crystal & space group & lab value & theory & result \\
\hline
orthorhombic CdS & Pmmn, orthorhombic & CdS (P63mc): cohesive energy = 2.84 eV per atom (heats of formation); CdS (phase not stated): density = 4.82 g/cm³ (single crystal, hexagonal, class 6mm) & r2SCAN+rVV10 & distance to the convex hull 101 meV atom⁻¹; crystal binding energy relative to isolated atoms 2.89 eV per atom; ρ_calc 4.41 g/cm^3 \\
monoclinic PtBa6S5 & C2/m, monoclinic & - & r2SCAN+rVV10 & distance to the convex hull 32 meV atom⁻¹; crystal binding energy relative to isolated atoms 5.06 eV per atom; ρ_calc 5.02 g/cm^3; formation energy with SOC -2.134 eV per atom \\
triclinic Sn2MnCsCl8 & P-1, triclinic & - & r2SCAN+U+rVV10 & distance to the convex hull 128 meV atom⁻¹; ρ_calc 3.38 g/cm^3; formation energy with SOC -1.383 eV per atom \\
tetragonal CoSrCl4 & I41/a, tetragonal & - & r2SCAN+U+rVV10 & distance to the convex hull 24 meV atom⁻¹; ρ_calc 3.20 g/cm^3 \\
monoclinic VNbO4 & P2/c, monoclinic & - & r2SCAN+U & distance to the convex hull 0.0 meV atom⁻¹; ρ_calc 5.26 g/cm^3 \\
monoclinic Ag2H2F5 & C2/m, monoclinic & - & r²SCAN & distance to the convex hull 46 meV atom⁻¹; crystal binding energy relative to isolated atoms 3.05 eV per atom; ρ_calc 4.34 g/cm^3 \\
orthorhombic ordered Ba1.5Ca0.5Si & Ibam, orthorhombic & - & r²SCAN & distance to the convex hull 44 meV atom⁻¹; crystal binding energy relative to isolated atoms 3.37 eV per atom; ρ_calc 3.75 g/cm^3 \\
RuTeSe & Fdd2 & - & r²SCAN & distance to the convex hull 72 meV atom⁻¹; crystal binding energy relative to isolated atoms 4.09 eV per atom; ρ_calc 8.16 g/cm^3; formation energy with SOC -0.383 eV per atom \\
orthorhombic TaLiO3 & Pnma, orthorhombic & TaLiO3 (3m, R3c): density = 7.45 g/cm³ (single crystal); TaLiO3 (hexagonal, R3c): formation enthalpy = -1419.2 kJ/mol (298 K) & r²SCAN & distance to the convex hull 23 meV atom⁻¹; crystal binding energy relative to isolated atoms 6.53 eV per atom; ρ_calc 7.42 g/cm^3; formation energy with SOC -2.920 eV per atom \\
trigonal PdNa2TeO6 & P-31c, trigonal & - & r²SCAN & distance to the convex hull 0.0 meV atom⁻¹; crystal binding energy relative to isolated atoms 3.85 eV per atom; ρ_calc 5.05 g/cm^3; formation energy with SOC -1.284 eV per atom \\
orthorhombic NbCrO4 & Pbcn, orthorhombic & - & r2SCAN+U & distance to the convex hull 0.0 meV atom⁻¹; ρ_calc 5.46 g/cm^3 \\
triclinic Hg2MgAgF8 & P-1, triclinic & - & r²SCAN & distance to the convex hull 57 meV atom⁻¹; crystal binding energy relative to isolated atoms 3.09 eV per atom; ρ_calc 6.93 g/cm^3; formation energy with SOC -2.034 eV per atom \\
monoclinic AlLi3H6 & P21/c, monoclinic & AlLi3H6 (R-3): density = 1.02 g/cm³ & r²SCAN & distance to the convex hull 11 meV atom⁻¹; crystal binding energy relative to isolated atoms 2.56 eV per atom; ρ_calc 1.09 g/cm^3 \\
tetragonal UTl2Br5Cl & I4mm, tetragonal & - & r2SCAN+rVV10 & distance to the convex hull 64 meV atom⁻¹; crystal binding energy relative to isolated atoms 3.52 eV per atom; ρ_calc 5.98 g/cm^3; formation energy with SOC -1.355 eV per atom \\
monoclinic La5SrF17 & Cm, monoclinic & - & r²SCAN & distance to the convex hull 28 meV atom⁻¹; crystal binding energy relative to isolated atoms 6.03 eV per atom; ρ_calc 5.58 g/cm^3 \\
monoclinic C14H18Cl2N2 & C2, monoclinic & - & r2SCAN+rVV10 & distance to the convex hull 131 meV atom⁻¹; crystal binding energy relative to isolated atoms 4.70 eV per atom; ρ_calc 1.40 g/cm^3 \\
Mg2HfPt & F-43m & - & r²SCAN & distance to the convex hull 71 meV atom⁻¹; crystal binding energy relative to isolated atoms 4.44 eV per atom; ρ_calc 9.90 g/cm^3; formation energy with SOC -0.574 eV per atom \\
FrBaVSe4 & P21/m & - & r2SCAN+rVV10 & distance to the convex hull 0.0 meV atom⁻¹; ρ_calc 5.18 g/cm^3; formation energy with SOC -1.481 eV per atom \\
hexagonal V2Sr3O3S4 & P63, hexagonal & - & r²SCAN & distance to the convex hull 0.0 meV atom⁻¹; crystal binding energy relative to isolated atoms 5.31 eV per atom; ρ_calc 3.76 g/cm^3 \\
monoclinic GaF2 & C2/c, monoclinic & - & r²SCAN & distance to the convex hull 96 meV atom⁻¹; crystal binding energy relative to isolated atoms 4.02 eV per atom; ρ_calc 4.47 g/cm^3 \\
skutterudite Fe4CeP12 & - & - & r²SCAN & distance to the convex hull 0.0 meV atom⁻¹; crystal binding energy relative to isolated atoms 4.32 eV per atom; ρ_calc 5.22 g/cm^3 \\
monoclinic Nb2PdO6 & C2/c, monoclinic & - & r²SCAN & distance to the convex hull 67 meV atom⁻¹; crystal binding energy relative to isolated atoms 6.09 eV per atom; ρ_calc 5.48 g/cm^3 \\
C6H12N10O3 & P-1 & - & r2SCAN+rVV10 & distance to the convex hull 129 meV atom⁻¹; crystal binding energy relative to isolated atoms 4.54 eV per atom; ρ_calc 1.61 g/cm^3 \\
orthorhombic ordered CsI0.2Br0.8 & Immm, orthorhombic & - & r2SCAN+rVV10 & distance to the convex hull 47 meV atom⁻¹; crystal binding energy relative to isolated atoms 3.09 eV per atom; ρ_calc 3.77 g/cm^3; formation energy with SOC -1.957 eV per atom \\